DFT results

r2SCAN+rVV10 with HSE06 band edges predicts that V_Mg in AsBaCaMgP (Cmc2₁) (growth conditions most conducive to defect formation) (remark: further charges may be stable) has a formation energy in the +4 charge state with the Fermi level at the valence band maximum of 2.16 eV, a formation energy in the +3 charge state with the Fermi level at the valence band maximum of 2.17 eV, a formation energy in the +2 charge state with the Fermi level at the valence band maximum of 2.30 eV, a formation energy in the +1 charge state with the Fermi level at the valence band maximum of 2.76 eV and a formation energy in the -2 charge state with the Fermi level at the valence band maximum of 2.67 eV. r2SCAN+rVV10 with HSE06 band edges gives Cl_O in Bi₆O₁₂W (R3̄) (18f site at (0.04, 0.17, 0.88), most favorable growth conditions for the defect) (remark: further charges may be stable) a formation energy in the +1 charge state with the Fermi level at the valence band maximum of 0.00 eV and a formation energy in the 0 charge state with the Fermi level at the valence band maximum of 2.90 eV. r2SCAN with HSE06 band edges gives Li_Sr in α-strontium metasilicate (8f site at (0.09, 0.24, 0.5), most favorable growth conditions for the defect) (remark: further charges may be stable) a formation energy in the 0 charge state with the Fermi level at the valence band maximum of 2.21 eV and a formation energy in the -1 charge state with the Fermi level at the valence band maximum of 4.12 eV. r2SCAN+rVV10 with HSE06 band edges predicts that C on O's site in β-PbO (Pbcm) (in the growth that favours it most) has a formation energy in the +4 charge state with the Fermi level at the valence band maximum of -1.90 eV, a formation energy in the +3 charge state with the Fermi level at the valence band maximum of -1.32 eV, a formation energy in the +2 charge state with the Fermi level at the valence band maximum of 0.89 eV, a formation energy in the +1 charge state with the Fermi level at the valence band maximum of 2.78 eV, a formation energy in the -1 charge state with the Fermi level at the valence band maximum of 6.66 eV and a formation energy in the -2 charge state with the Fermi level at the valence band maximum of 8.68 eV. r2SCAN+rVV10 with HSE06 band edges gives Cl on O's site in alpha-SnO (P4/nmm) (in the growth that favours it most) (remark: further charges may be stable) a formation energy in the +1 charge state with the Fermi level at the valence band maximum of 2.21 eV and a formation energy in the 0 charge state with the Fermi level at the valence band maximum of 2.48 eV. r2SCAN with HSE06 band edges gives Siᵢ in wollastonite-1A (monocalcium silicate) (growth conditions most conducive to defect formation) a formation energy in the +4 charge state with the Fermi level at the valence band maximum of -9.01 eV, a formation energy in the +3 charge state with the Fermi level at the valence band maximum of -6.11 eV, a formation energy in the +2 charge state with the Fermi level at the valence band maximum of -4.03 eV, a formation energy in the +1 charge state with the Fermi level at the valence band maximum of 0.44 eV, a formation energy in the -1 charge state with the Fermi level at the valence band maximum of 9.99 eV and a formation energy in the -2 charge state with the Fermi level at the valence band maximum of 15.69 eV. r2SCAN+rVV10 with HSE06 band edges gives V_In in Ag₂GaInTe₄ (I4̄) (growth conditions most conducive to defect formation) (remark: further charges may be stable) a formation energy in the 0 charge state with the Fermi level at the valence band maximum of 2.03 eV, a formation energy in the -1 charge state with the Fermi level at the valence band maximum of 2.21 eV, a formation energy in the -2 charge state with the Fermi level at the valence band maximum of 2.69 eV and a formation energy in the -3 charge state with the Fermi level at the valence band maximum of 3.33 eV. r2SCAN with HSE06 band edges gives Ta_Ti in barium titanium oxide (C222₁) (4a site (0.03, 0, 0), most favorable growth conditions for the defect) (remark: further charges may be stable) a formation energy in the +1 charge state with the Fermi level at the valence band maximum of -3.13 eV. r2SCAN+rVV10 with HSE06 band edges gives V_S in Hg₃Rb₂S₄ (Ibam) (growth conditions most conducive to defect formation) a formation energy in the +2 charge state with the Fermi level at the valence band maximum of -1.38 eV, a formation energy in the +1 charge state with the Fermi level at the valence band maximum of -0.07 eV and a formation energy in the 0 charge state with the Fermi level at the valence band maximum of 0.55 eV. r2SCAN with HSE06 band edges predicts that O_S in BiRhS (P2₁3) (growth conditions most conducive to defect formation) (remark: further charges may be stable) has a formation energy in the 0 charge state with the Fermi level at the valence band maximum of 1.22 eV. r2SCAN with HSE06 band edges predicts that a Bi antisite on the Al site in Al₅Bi₃O₁₂ (Ia3̄d, #230) (site 16a at 0 0 0, in the growth that favours it most) (remark: further charges may be stable) has a formation energy in the 0 charge state with the Fermi level at the valence band maximum of 1.71 eV. r2SCAN+rVV10 with HSE06 band edges predicts that V_Te in ordered Mg₀.₇₅Cd₀.₂₅Te (P4̄3m) (growth conditions most conducive to defect formation) has a formation energy in the +2 charge state with the Fermi level at the valence band maximum of -0.12 eV, a formation energy in the +1 charge state with the Fermi level at the valence band maximum of 1.51 eV, a formation energy in the 0 charge state with the Fermi level at the valence band maximum of 2.46 eV, a formation energy in the -1 charge state with the Fermi level at the valence band maximum of 4.92 eV and a formation energy in the -2 charge state with the Fermi level at the valence band maximum of 7.78 eV.